First-principles data

[r2SCAN+rVV10 with HSE06 band edges] I4̄2m Cu₂ZnGeS₄(001) covered by I4̄2m Cu₂WS₄(001): VBO (Cu₂WS₄ relative to Cu₂ZnGeS₄) = -1.59 eV, CBO (Cu₂WS₄ relative to Cu₂ZnGeS₄) = -0.95 eV
[r2SCAN+rVV10 with HSE06 band edges] Fm-3m LiBr(100) on Fd-3m Ge(100), fit 3: VBO (LiBr relative to Ge) = -3.43 eV, CBO (LiBr relative to Ge) = 2.04 eV
[r2SCAN+rVV10 with HSE06 band edges] P4̄m2 AlInAs₂(100) [zincblende (110)] covered by R3m InSe(0001): VBO (InSe relative to AlInAs₂) = -0.40 eV, CBO (InSe relative to AlInAs₂) = -0.67 eV
[r2SCAN+rVV10 with HSE06 band edges] P2₁/c TaON(100) covered by Cmcm NaAlF₄(010): VBO (NaAlF₄ relative to TaON) = -1.49 eV, CBO (NaAlF₄ relative to TaON) = 4.72 eV